AcCaTl2 in Fm-3m, no. 225 by r²SCAN => mean E_vac for a set of vacancies 0.82 eV
CuFe2Ge2 in Pmma, no. 51 by r²SCAN => mean E_vac for a set of vacancies 1.18 eV
Al3MgNb2Sc in P-6m2, no. 187 by r²SCAN => mean E_vac for a set of vacancies 2.12 eV